First-principles data

When BaAgGaF6 in P312 is calculated with r²SCAN, the largest electrons' part of the Pockels coefficient is 0.09 pm/V.
We ran HSE06 on a holmium dopant on a calcium site (HoCa) in ordered Ba₁.₅Ca₀.₅Si in #72 (remark: further charges may be stable; 4f levels left out) and found that its transition level above valence band (+1/0) is 0.34 eV and its transition level below conduction band (+1/0) is 0.00 eV.
We ran r²SCAN with HSE06's opening on amorphous SiO2/largely crystalline HfO2 with an oxide layer of 75% Ac and 25% Pm (remark: a learned potential made the glass; 4f levels left out) and found that its calculated slab gap is 4.819 eV.
When the thallium scandium fluoride TlScF₆ in #148 is calculated with HSE06 (remark: doubtful: it relaxed to a cell whose proportions differ from the given one's by over 8%), the calculated band gap is 6.25 eV.
We ran r²SCAN on InRhTeO₆ in #163 and found that its electrons per atom (filled shells, In 5s) is 0.5, its band centre from the valence band top (filled shells, In 5s) is -6.67 eV, its electrons per atom (filled shells, In 5p) is 0.7, its band centre from the valence band top (filled shells, In 5p) is -5.30 eV, its electrons per atom (filled shells, Rh 4d) is 7.3 and its band centre from the valence band top (filled shells, Rh 4d) is -2.19 eV.
When Ti₆CSb₂ in #139 is calculated with r²SCAN, the resistivity times mean free path along worst axis is 31.1 ×10⁻¹⁶ Ω m².
We ran r²SCAN on intermetallic MnPd₅In₂ in #69 and found that its states at the Fermi level per eV per atom of its element (Mn 3d) is 0.14, its states at the Fermi level per eV per atom of its element (Pd 4d) is 0.22, its states at the Fermi level per eV per atom of its element (In 5s) is 0.051 and its states at the Fermi level per eV per atom of its element (In 5p) is 0.36.
We ran HSE06 + SOC on electrons in indium tin sulfide In₂Sn₃S₇ in #11 and found that its highest power factor over relaxation time (300 K) is 9.6 ×10¹⁰ W/(m K² s), its highest power factor over relaxation time (600 K) is 20 ×10¹⁰ W/(m K² s) and its highest power factor over relaxation time (900 K) is 25 ×10¹⁰ W/(m K² s).